Simulation summary

compound  symmetry  theory  result
Li2TeI6  R-3  r²SCAN+rVV10  minimum Te–I interatomic distance 2.96 Å; minimum Li–I interatomic distance 2.97 Å
K2Tl3AgBr6  C2/m  r²SCAN+rVV10  minimum Ag–Br interatomic distance 2.87 Å; minimum K–Br interatomic distance 3.21 Å; minimum Tl–Br interatomic distance 3.23 Å
AlCrSe3  Cmc21  r²SCAN+rVV10  minimum Al–Se interatomic distance 2.35 Å; minimum Cr–Se interatomic distance 2.53 Å
V3CrAl2C2  P3m1  r2SCAN meta-GGA  minimum Cr–C interatomic distance 1.98 Å; minimum V–C interatomic distance 2.01 Å; minimum Cr–Al interatomic distance 2.71 Å; minimum V–Al interatomic distance 2.72 Å
CaLaV2O6  Pm  r²SCAN+U  minimum V–O interatomic distance 1.87 Å; minimum Ca–O interatomic distance 2.36 Å; minimum La–O interatomic distance 2.39 Å
KBe3VF9  P-6c2  r²SCAN+U  minimum Be–F interatomic distance 1.53 Å; minimum V–F interatomic distance 2.08 Å; minimum K–F interatomic distance 2.72 Å
ScAg2Al  P63/mmc  r2SCAN meta-GGA  minimum Ag–Al interatomic distance 2.68 Å; minimum Sc–Ag interatomic distance 2.89 Å
HfTaCAs  P-6m2  r2SCAN meta-GGA  minimum Ta–C interatomic distance 2.26 Å; minimum Hf–C interatomic distance 2.30 Å; minimum Ta–As interatomic distance 2.65 Å; minimum Hf–As interatomic distance 2.70 Å
CsBa2YCl8  P2/m  r²SCAN+rVV10  minimum Y–Cl interatomic distance 2.66 Å; minimum Ba–Cl interatomic distance 3.04 Å; minimum Cs–Cl interatomic distance 3.35 Å
Ra2MgPtO6  Fm-3m  r2SCAN meta-GGA  minimum Pt–O interatomic distance 1.97 Å; minimum Mg–O interatomic distance 2.13 Å; minimum Ra–O interatomic distance 2.90 Å
C10H12Cl2N2Si  C2/c  r²SCAN+rVV10  minimum H–C interatomic distance 1.08 Å; minimum N–C interatomic distance 1.34 Å; minimum H–Si interatomic distance 1.49 Å; minimum Si–Cl interatomic distance 2.29 Å
LuAgO2  P63/mmc  r2SCAN meta-GGA  minimum Ag–O interatomic distance 2.07 Å; minimum Lu–O interatomic distance 2.23 Å
TlHgBr3  P21/m  r²SCAN+rVV10  minimum Hg–Br interatomic distance 2.51 Å; minimum Tl–Br interatomic distance 3.31 Å
Tl3NbSe3S  R3m  r²SCAN+rVV10  minimum Nb–S interatomic distance 2.26 Å; minimum Nb–Se interatomic distance 2.41 Å; minimum Tl–S interatomic distance 3.09 Å
Y4AuInO  Cmcm  r2SCAN meta-GGA  minimum Y–O interatomic distance 2.35 Å; minimum Y–Au interatomic distance 2.81 Å; minimum Y–In interatomic distance 3.01 Å
chalcopyrite cadmium germanium arsenide  -  r²SCAN+rVV10  minimum Ge–As interatomic distance 2.44 Å; minimum Cd–As interatomic distance 2.63 Å